K3NaSe2 (P-4m2)
functional: optB88-vdW
unit cell volume: 208.8 Å³
number of formula units Z: 1
volume per atom: 34.80 Å³

scheelite-type YVO4 (I41/a)
functional: hybrid DFT (HSE06)
unit cell volume (24 atoms): 282.1 Å³
volume per atom: 11.76 Å³

TiWC2 (P-6m2)
functional: DFT-PBEsol
unit cell volume: 82.87 Å³
number of formula units Z: 2

Hf3AuCu2Zn3 (P-62m)
functional: TM
unit cell volume: 144.5 Å³
number of formula units Z: 1

chalcopyrite MgSiAs2
functional: PET-OMAD-S (machine-learned potential)
unit cell volume (16 atoms): 374.0 Å³
volume per atom: 23.38 Å³

Mn (R-3m)
functional: MEAM (force field)
unit cell volume (hexagonal axes, 9 atoms): 112.4 Å³

orthorhombic NaBF4
functional: SCAN
unit cell volume (24 atoms): 271.9 Å³
volume per atom: 11.33 Å³

MgO (P42/mnm)
functional: DFT (r2SCAN)
unit cell volume: 98.33 Å³
number of atoms in the cell: 8

Ba7InSb2O2 (I4/mmm)
functional: r²SCAN+rVV10
unit cell volume (24 atoms): 833.8 Å³

Y3MgZn4 (P4/mmm)
functional: DFT (r2SCAN)
unit cell volume: 170.7 Å³
number of formula units Z: 1

Zr3Ge3N8 (R-3m)
functional: DFT (r2SCAN)
unit cell volume (hexagonal axes): 501.3 Å³
number of formula units Z: 3

Ca4LaYN4 (P2/m)
functional: hybrid DFT (HSE06)
unit cell volume (Z = 1): 211.3 Å³